Calculations on YZr3N4 [Pm-3m] with DFT-r2SCAN yield a unit-cell volume (8 atoms) of 100.7 Å³.

With DFT-r2SCAN, we obtain for PbSnSeTe [Pmm2, orthorhombic] a conventional cell volume (8 atoms) of 251.1 Å³.

With SevenNet-0 (machine-learned potential), we obtain for Pb₂Cd₂SnSe₅ [R3̄m, rhombohedral] a cell volume (hexagonal axes, 30 atoms) of 807.3 Å³.

With r²SCAN+rVV10, we obtain for Rb2Hg3Br8 [C2/m] a volume of the conventional unit cell of 941.5 Å³ and a number of atoms in the cell of 26.

With DFT-HSE06, we obtain for Cd₃Hg₂SSe₄ [R3m, rhombohedral] a volume of the unit cell (hexagonal axes, 30 atoms) of 853.7 Å³.

Calculations on MoSSe [P6̄m2, hexagonal] with PBE+D3(BJ) yield a conventional cell volume of 110.8 Å³ and a number of atoms in the cell of 6.

With PET-OMat-S (machine-learned potential), we obtain for Pt₁₀In₂AsP [Pmmm, orthorhombic] a cell volume V (14 atoms) of 230.9 Å³.

With r²SCAN+rVV10, we obtain for BaCdSbP [I4/mmm, tetragonal] a cell volume (16 atoms) of 449.1 Å³ and a volume per atom of 28.07 Å³.